H$_{3}$LaO$_{12}$S$_{3}$ [P6$_{3}$, hexagonal]; r2SCAN; ΔE$_{f}$ -1.7 eV per atom
Ba3Sc2O6 [I4/mmm], ion: O, by: vacancy, directions: 1; a search for hops corrected in HSE06 (with a learned potential, which alone relaxed some or all structures); O vacancy migration barrier along the lowest-energy path (HSE06) 0.45 eV
O$_{2}$SrZn [Pnma, orthorhombic], hole-type charge carriers; r2SCAN+SOC; Seebeck coefficient at 600 K and a carrier concentration of 1e+18 cm⁻³ 767 μV/K; Seebeck coefficient at 600 K and a carrier concentration of 1e+19 cm⁻³ 569 μV/K; Seebeck coefficient at 600 K and a carrier concentration of 1e+20 cm⁻³ 370 μV/K; Seebeck coefficient at 600 K and a carrier concentration of 1e+21 cm⁻³ 176 μV/K
AuMo$_{4}$Nb$_{5}$ [P4/mmm, tetragonal]; r2SCAN; hyperbolic window width 0.00 eV; mean interband ε″ (800–2500 nm) 60
Gd$_{5}$O$_{12}$Ru$_{2}$ [C2/m, monoclinic]; r2SCAN; hole effective mass along c 2.5 mₑ; b-axis hole effective mass 2.6 mₑ
fcc Ar; r2SCAN+D3(BJ) (remark: doubtful); orientationally averaged effective hole mass (harmonic average) 2.757 mₑ
HgRb$_{2}$SnTe$_{4}$ [I$\bar{4}$2m, tetragonal], hole-type charge carriers; r2SCAN+SOC (remark: The undoped crystal's own electrons and holes change the coefficient by 10 μV/K or more up to 10¹⁸ per cm³ at 600 K and up to 10¹⁹ at 900 K, and the second set's often at heavier doping and lower temperature too. Those values, of which some even have their sign reversed, hang on the gap, and on giving electrons and holes the same relaxation time. r2SCAN usually makes a gap too narrow. HSE06 gives these bands a gap of 1.00 eV); Seebeck coefficient at 600 K and a carrier concentration of 1e+18 cm⁻³ 588 μV/K; Seebeck coefficient at 600 K and a carrier concentration of 1e+19 cm⁻³ 433 μV/K; Seebeck coefficient at 600 K and a carrier concentration of 1e+20 cm⁻³ 248 μV/K; Seebeck coefficient at 600 K and a carrier concentration of 1e+21 cm⁻³ 91 μV/K
AlAs$_{2}$LiO$_{7}$ [C2, monoclinic], T = 600 K; r2SCAN; phonon frequency below which 50% of the heat is carried for a grain size of 100 nm 99 cm^-1; phonon frequency below which 90% of the heat is carried for a grain size of 100 nm 339 cm^-1
Zn$_{0.943}$Ge$_{0.057}$Te [F$\bar{4}$3m, cubic], random mixed crystal; r2SCAN+rVV10; mixing enthalpy ΔH$_{mix}$ 10.1 meV per atom; alloy interaction parameter 0.373 eV per shared site; ρ 5.63 g/cc; relative volume deviation from Vegard's law -0.1 %
(110) Ag$_{3}$PS$_{4}$ surface [Pmn2$_{1}$, orthorhombic]; r2SCAN+rVV10 (remark: perhaps lowered by a distortion); surface energy σ 0.3 J/m2
BiAsTeSe2 [R3m], holes; r2SCAN+SOC (remark: The undoped crystal's own electrons and holes change the coefficient by 10 μV/K or more up to 10¹⁸ per cm³ at 300 K, up to 10¹⁹ at 600 K and up to 10²⁰ at 900 K, and the second set's often at heavier doping and lower temperature too. Those values, of which some even have their sign reversed, hang on the gap, and on giving electrons and holes the same relaxation time. r2SCAN usually makes a gap too narrow. HSE06 gives these bands a gap of 0.24 eV); Seebeck coefficient at 600 K and a carrier concentration of 1e+19 cm⁻³ 274 μV/K; Seebeck coefficient at 600 K and a carrier concentration of 1e+20 cm⁻³ 228 μV/K; Seebeck coefficient at 600 K and a carrier concentration of 1e+21 cm⁻³ 86 μV/K
In$_{2}$LaZr [P4/mmm, tetragonal]; r2SCAN; interband imaginary permittivity ε″ at 3 eV 15; interband imaginary permittivity ε″ at 5 eV 11